Calculated properties

When BeCsBr₃ [C2/m] is calculated with r²SCAN+rVV10, the theoretical lowest direct bandgap is 5.62 eV.